First-principles data

Task: estimate the DFT (PBEsol) result for cubic Cr12CdHgGe2 (chromium cadmium mercury germanide) (Fm-3).
Answer: unit-cell volume 796.6 Å³ and number of formula units Z 4

Q: What does DFT (r2SCAN) give for Yb3LuPd4 (Im-3m)?
A: The volume of the conventional unit cell is 327.7 Å³ and the number of atoms in the cell is 16.

Q: What does PET-OMat-S (machine-learned potential) give for triclinic Al3BNP3 (P1)?
A: The cell volume V (Z = 1) is 126.5 Å³.

Q: What does DFT-LDA give for orthorhombic ordered Ga0.5Al0.5P0.5As0.5 (Pmm2)?
A: The unit-cell volume (4 atoms) is 85.24 Å³.

Q: What does DFT-LDA give for GaAlTe2Se (Cm)?
A: The unit-cell volume is 280.2 Å³ and the number of formula units Z is 2.

Q: What does PET-OMat-S (machine-learned potential) give for tetragonal Sc6AlN7 (scandium aluminum nitride) (I4/mmm)?
A: The cell volume (28 atoms) is 312.9 Å³ and the volume per atom is 11.18 Å³.

Task: estimate the MACE-MPA-0 (machine-learned potential) result for CsCl-type MgAu.
Answer: unit cell volume (Z = 1) 35.99 Å³

Task: estimate the hybrid DFT (HSE06) result for SrO4 (C2/c).
Answer: cell volume V (20 atoms) 256.9 Å³

Q: What does r2SCAN+rVV10 give for orthorhombic PdTa2O7 (palladium tantalum oxide) (Pnma)?
A: The unit-cell volume is 458.4 Å³ and the number of formula units Z is 4.

Task: estimate the PET-OMAD-S (machine-learned potential) result for trigonal Pb4CGe3 (P3m1).
Answer: unit cell volume (Z = 1) 210.5 Å³

Task: estimate the DFT (r2SCAN) result for suredaite (PbSnS3).
Answer: conventional cell volume 487.8 Å³ and number of formula units Z 4

Q: What does SevenNet-l3i5 (machine-learned potential) give for tetragonal Ba5CaGa2O2 (barium calcium gallium oxide) (I4/mmm)?
A: The unit cell volume is 632.2 Å³, the number of formula units Z is 2 and the volume per atom is 31.61 Å³.

Q: What does DFT (PBEsol) give for In2AlGaAs2Sb2 (Pm)?
A: The unit cell volume is 227.0 Å³, the number of formula units Z is 1 and the volume per atom is 28.37 Å³.

Q: What does DFT (r2SCAN) give for tetragonal K2Ca2PAs (P4mm)?
A: The conventional cell volume is 194.4 Å³, the number of formula units Z is 1 and the volume per atom is 32.40 Å³.

Task: estimate the DFT (PBEsol) result for orthorhombic Au-Ag-In-Sn compound AuAgIn3Sn (Pmm2).
Answer: unit cell volume (6 atoms) 143.2 Å³

Q: What does DFT (r2SCAN) give for orthorhombic Sc-Zr-In compound ScZr3In (Cmcm)?
A: The unit cell volume (20 atoms) is 459.2 Å³.

Task: estimate the DFT (r2SCAN) result for orthorhombic GeIr2O6 (Pnnm).
Answer: unit-cell volume 185.0 Å³ and number of formula units Z 2

Task: estimate the DFT (PBE) result for monoclinic In4PAs2Sb (Cm).
Answer: cell volume 486.6 Å³, number of formula units Z 2 and volume per atom 30.41 Å³

Task: estimate the SevenNet-0 (machine-learned potential) result for tetragonal SrSc2HfO6 (strontium scandium hafnium oxide) (P4/mmm).
Answer: cell volume 128.3 Å³, number of formula units Z 1 and volume per atom 12.83 Å³

Q: What does DFT (PBEsol) give for cubic Cs2AgRhF6 (cesium silver rhodium fluoride) (Fm-3m)?
A: The unit cell volume is 676.7 Å³ and the number of atoms in the cell is 40.

Task: estimate the MACE-MPA-0 (machine-learned potential) result for tetragonal TiNbO4 (titanium niobium oxide) (I-4m2).
Answer: volume of the unit cell 150.1 Å³ and number of atoms in the cell 12

Task: estimate the DFT (PBEsol) result for tetragonal CsSn2Cl5 (cesium tin chloride) (I4/mcm).
Answer: unit cell volume 947.2 Å³ and number of formula units Z 4

Q: What does DFT (r2SCAN) give for monoclinic AgAuSe2 (silver gold selenide) (P2_1/c)?
A: The conventional cell volume (8 atoms) is 183.4 Å³.

Q: What does SCAN+rVV10 give for trigonal Ca2LuS3 (calcium lutetium sulfide) (P-3m1)?
A: The unit cell volume (6 atoms) is 127.8 Å³.